Calculated properties

WC predicts that C1 Sc3 Zn1 in P63/m, #176 (in the Sc3ZnO lattice) has an electronic density of states near the Fermi level (within about 0.2 eV) of 0.702 states/eV per atom.
r2SCAN+rVV10 predicts that C14H16N2S in P-1 has a me* of 4.40 m_0.
r²SCAN gives C2 O1 Zr6 in Pnnm, #58 a density of states at the Fermi level of 0.68 per eV per atom.
HSE06+D3(BJ) gives an isolated sheet of Br6 Sr1 Th1 in Pmma, #51 (2-layer) a surface electron affinity (EA) of 3.63 eV.
HSE06+SOC gives electrons in Ag2CdSnSe4 in I-42m a thermopower S with 1e+18 carriers/cm³ at 300 K of -196 μV/K and a thermopower S with 1e+19 carriers/cm³ at 300 K of -67 μV/K.
r2SCAN+DMFT at 600 K with a fixed double counting, paramagnetic, with an assumed rate for phonons predicts that Mn3 Ni12 Ta1 in Im-3m, #229 (double counting: fixed, bands: r2scan, kelvin: 600) (remark: sensitive to the assumed scattering) has a Seebeck coefficient S at T = 600 K from dynamical mean-field theory of 28.7 μV/K.
r2SCAN+rVV10 gives MnMoSe3Te in Pm (remark: doubtful) a maximum local spin moment of 2.844 Bohr magnetons.
r2SCAN+rVV10 shifted to the HSE06 gap predicts that Al2 H4 O9 Si2 in Cc, #9 has a static refractive index n(0) of 1.55, a high-frequency relative permittivity of 2.41, an index of refraction at 589 nm of 1.56, an optical anisotropy Δn in the long-wavelength limit of 0.021, a Δn(589 nm) of 0.022 and an Abbe value of 90. In the lab, it shows a refractive index of 1.56 (dickite, at 589 nm, anisotropic crystal) and a size of the birefringence of 0.006 (nacrite).
r²SCAN predicts that PdPt3 in Pm-3m has a magnetization M of 0.30 Bohr magnetons per atom.
r²SCAN gives Co4 Fe1 Ni7 in P-1, #2 (remark: metallic, and in good metals electrons carry most of the heat) a ratio of bulk modulus to shear modulus of 2.07, a longitudinal speed of sound of 6.24 km/s, a transverse elastic wave velocity vt of 3.38 km/s, an average sound velocity of 3.77 km/s, a Debye temperature θD of 510 K and a minimum lattice thermal conductivity κ_min of 1.5 W/(m K).
r²SCAN gives La1 Zn9 Zr2 in R-3m, #166 a G-modulus of 55.8 GPa, a modulus of elasticity of 140 GPa, a Poisson's ratio ν of 0.26, a mass per unit volume of 7.36 g/cm3, a bulk modulus of elasticity of 97.0 GPa and a Ranganathan–Ostoja-Starzewski anisotropy index of 0.07.
r²SCAN gives Rb2LiMnH6 in P-3m1 a magnetization M of 0.20 Bohr magnetons per atom.
r2SCAN+SOC gives CaAl2Si2-type BaMg2As2 an intrinsic Seebeck coefficient at 900 K of -248 μV/K.
r2SCAN+U predicts that Mn2Pt2O7 in Fd-3m has a magnetization M of 0.73 Bohr magnetons per atom.
r2SCAN+U shifted to the HSE06 gap gives Li2 O9 S2 V1 in I4cm, #108 a direct absorption onset at α = 1 μm⁻¹ of 4.76 eV, a computed absorption onset relative to the band gap of 0.05 eV, a direct absorption onset at α = 10 μm⁻¹ of 6.40 eV, an α at 589 nm (direct transitions only) of 0.00 per μm and an ideal solar cell efficiency for a 0.5 μm thick absorber with direct absorption only of 0.0 %.
r²SCAN gives Ir1 Na1 O4 Pt1 in Imma, #74 a nearest-neighbour bond length d(Pt–O) of 2.04 Å, a nearest-neighbour bond length d(Ir–O) of 2.07 Å and a nearest-neighbour bond length d(Na–O) of 2.25 Å.
HSE06+D3 predicts that a sheet of GeSbTe3 in R-3 (1 layer) has a cleavage energy of 0.22 J m⁻².
r²SCAN gives Ga1 N4 Sc2 Y1 in C2/m, #12 a V/N of 11.8 Å³ per atom.
HSE predicts that cupric tungstate in P-1, #2 has a high-frequency relative permittivity of 3.78, an optical refractive index of 1.95, a birefringence δ of 0.169, a sub-bandgap reflectance of 0.103 and an electronic polarizability of 9.79 Å³ per formula unit.
r2SCAN with HSE06 band edges predicts that interstitial Y in YVO4 in Cmcm (in the growth that favours it most) (remark: further charges may be stable) has a defect formation energy of the +3 charge state for EF at the valence band edge of -8.01 eV and a defect formation energy of the +2 charge state for EF at the valence band edge of -4.83 eV.
r²SCAN gives CdAl2Te4 in P-42m a lowest zone-center optical phonon frequency (negative if imaginary) of 52.63 cm-1, a mean κ_lat (T = 300 K) of 5.361 W/(m K), a phonon thermal conductivity perpendicular to the c-axis at 300 K of 6.388 W/(m K), a lattice thermal conductivity κL along c at 300 K of 3.308 W/(m K) and an average lattice thermal conductivity of the isotopically pure crystal at 300 K of 5.502 W/(m K).
r²SCAN predicts that a neutral Zr-on-Hf antisite in Co6Hf2ZrSi6 in C2/m (30-atom cell) has an average outward displacement of the defect's nearest neighbors of 0.004 Å and a largest atomic shift in the host crystal of 0.010 Å.
r2SCAN+U predicts that Ge1 Mg1 Mn1 O4 in Imma, #74 has a largest on-site spin moment (sphere-integrated) of 4.17 Bohr magnetons and an energy of the lowest competing magnetic order relative to the lowest altermagnetic order of -3.8 meV per magnetic atom.
GGA-PBEsol gives Al4 Au2 Pd1 Pt1 Sr2 in Amm2, #38 an electronic density of states near the Fermi level (within about 0.2 eV) of 0.520 states/eV per atom.
r²SCAN predicts that BaPtZn2Sn in I4mm has a density of states at the Fermi level of 0.42 per eV per atom.
r²SCAN gives Au3 Cu3 Zn2 in Immm, #71 a computed band gap including spin-orbit coupling of 0.00 eV.
r²SCAN predicts that Ni4Pt3 in I4/mmm has a V/N of 12.7 Å³ per atom.
r2SCAN+rVV10 gives Si–C–N–H glass (45 at.% Si, 18 at.% C, 21 at.% N and 16 at.% H, 2.093 g/cc) (remark: a learned potential made the glass) a pressure of -3.3 GPa.
BEEF-vdW predicts that CsIr2Al9 in P6/mmm has an E_f of -0.39 eV/atom.
r²SCAN predicts that C1 Nb3 Se3 in P21/m, #11 has a Drude plasma frequency of 2.41 eV, an rms Fermi velocity ⟨v_F²⟩^(1/2) of 3.36 ×10⁵ m/s, a ρ·λ of 32.3 ×10⁻¹⁶ Ω m², a minimum plasma frequency of 1.30 eV, a maximum plasma frequency of 3.67 eV and a best-axis ρλ of 16.2 ×10⁻¹⁶ Ω m².
r²SCAN predicts that scandium sesquiselenide in P-31c, #163 has a ratio of bulk modulus to shear modulus of 1.59, a longitudinal speed of sound of 4.76 km/s, a transverse elastic wave velocity vt of 2.78 km/s, an average sound velocity of 3.09 km/s, a Debye temperature θD of 316 K and a minimum lattice thermal conductivity κ_min of 0.68 W/(m K).
r2SCAN+U gives Fe1 O2 Zn1 in Fdd2, #43 a V/N of 12.1 Å³ per atom.